Simulation summary

Formula & Space group & Theory & Unit cell volume [Å³] & Number of atoms in the cell \\
\hline
Cu3Pt2 & P-3m1 & GGA-PBEsol & 73.99 & 5 \\